First-principles data

Cs2NaBiCl6 (Fm-3m) by PBEsol → frequency of the lowest Γ-point optical mode (negative values denote imaginary frequencies) -33.23 cm⁻¹
AuCu3-type Pt₃Lu by PBEsol → frequency of the lowest Γ-point optical mode (negative values denote imaginary frequencies) 122.5 cm⁻¹, electron-phonon coupling parameter 0.269, electronic mean free path ℓ at 300 K 10.41 nm
TaNbC2 (P-6m2) by PET-MAD-S 1.6 (machine-learned potential) → frequency of the lowest Γ-point optical mode (negative values denote imaginary frequencies) 188.5 cm⁻¹
AlCuRh (F4̄3m) by r2SCAN → frequency of the lowest Γ-point optical mode (negative values denote imaginary frequencies) 190.6 cm⁻¹, electron-phonon coupling parameter 0.633, electronic mean free path ℓ at 300 K 5.214 nm
SnSi₅ (P31m) by PBE → frequency of the lowest Γ-point optical mode (negative values denote imaginary frequencies) 75.88 cm⁻¹
RuZr₂N₃ (P3̄m1) by PET-OMat-S (machine-learned potential) → frequency of the lowest Γ-point optical mode (negative values denote imaginary frequencies) 108.0 cm⁻¹
Cu₂AgRh (P4/mmm), on the lattice of NiAgCu2 by PBEsol → frequency of the lowest Γ-point optical mode (negative values denote imaginary frequencies) 148.7 cm⁻¹
ordered Hf₀.₂₅Zr₀.₇₅O₂ (Pmm2), +3% biaxial strain in the (010) plane, other dimensions held by PET-OMat-S (machine-learned potential) → frequency of the lowest Γ-point optical mode (negative values denote imaginary frequencies) -62.78 cm⁻¹